Computed values

cubic trihafnium tetranitride by DFT-r2SCAN → hole polaron binding energy (Fröhlich model) 67 meV, binding energy Eb of the Frohlich electron polaron 48 meV